Formula  Space group  Theory  Result
Pb2In3PaSe6  C2/m  r²SCAN+rVV10  heat of formation -0.8 eV atom⁻¹
Ba4Ru3O10  Cmce  r²SCAN shifted to the HSE06 gap  refractive index along the a axis at 589 nm 1.94; refractive index n_b at 589 nm 2.65; n (E ∥ c, λ = 589 nm) 2.15
Cd2KMg2Sb3  R-3m  PET-OMat-S (machine-learned potential)  bulk modulus B_0 26 GPa
RbCo2MnBr8  R-3  r²SCAN+U+rVV10  closest Co–Br contact distance 2.36 Å; closest Mn–Br contact distance 2.62 Å; closest Rb–Br contact distance 3.77 Å